## Nb5AlSb2 [I4/mcm, tetragonal], interstitial O atom
DFT (r2SCAN) results
binding energy of an extra oxygen atom to the host lattice: 2.25 eV
V(host + one O atom) − V(host): 9.1 Å³
ΔM_tot of the cell on adding one O atom: 0.00 μ_B